First-principles data

When the rubidium silver hafnium telluride RbAgHfTe3 (P21/m) is calculated with G0W0 from r²SCAN (with r²SCAN's spin-orbit coupling added), the computed least direct gap by G0W0 with spin-orbit coupling is 0.95 eV and the computed excess of the least direct gap over the band gap by G0W0 with spin-orbit coupling is 0.04 eV. When rhombohedral BTO is calculated with G0W0 from r²SCAN (with r²SCAN's spin-orbit coupling added), the computed least direct gap by G0W0 with spin-orbit coupling is 4.38 eV and the computed excess of the least direct gap over the band gap by G0W0 with spin-orbit coupling is 0.31 eV. When K2NiF4-type barium orthostannate is calculated with G0W0 from r²SCAN (with r²SCAN's spin-orbit coupling added), the computed least direct gap by G0W0 with spin-orbit coupling is 5.15 eV and the computed excess of the least direct gap over the band gap by G0W0 with spin-orbit coupling is 0.35 eV. We ran G0W0 from r²SCAN (with r²SCAN's spin-orbit coupling added) on RbBiS2 (R-3m) and found that its computed least direct gap by G0W0 with spin-orbit coupling is 2.09 eV and its computed excess of the least direct gap over the band gap by G0W0 with spin-orbit coupling is 0.36 eV. When Cs2HgSnTe4 (I-42m) is calculated with G0W0 from r²SCAN (with r²SCAN's spin-orbit coupling added), the computed least direct gap by G0W0 with spin-orbit coupling is 2.08 eV and the computed excess of the least direct gap over the band gap by G0W0 with spin-orbit coupling is 0.59 eV. We ran G0W0 from r²SCAN (with r²SCAN's spin-orbit coupling added) on BiAsO4 (bismuth arsenate) (P21/c) and found that its computed least direct gap by G0W0 with spin-orbit coupling is 5.07 eV and its computed excess of the least direct gap over the band gap by G0W0 with spin-orbit coupling is 0.14 eV. When BaCaK2Nb2O8 (P-3m1) is calculated with G0W0 from r²SCAN (with r²SCAN's spin-orbit coupling added), the computed least direct gap by G0W0 with spin-orbit coupling is 6.72 eV and the computed excess of the least direct gap over the band gap by G0W0 with spin-orbit coupling is 0.00 eV.